{"formula": "AgGaOS", "sg": "P21/c", "xc": "HSE06", "unit-cell volume (16 atoms) [Å³]": 300.0}
{"formula": "MgZn2O3", "sg": "I-4m2", "xc": "AM05", "unit-cell volume (12 atoms) [Å³]": 143.6}